| Compound | Symmetry | Method | Lowest exciton binding energy including phonon screening [eV] | Ground-state exciton radius with lattice screening [angstrom] | Relative reduction in the lowest exciton's binding energy due to phonon screening [%] | Upper phonon energy cutoff capturing nine-tenths of the lattice contribution to screening [meV] | Ratio of direct exciton binding energy to highest polar phonon energy |
|---|---|---|---|---|---|---|---|
| RbTl3Br4 | Pm-3m | r2SCAN | 0.0789 | 11.6 | 52 | 15 | 5.20 |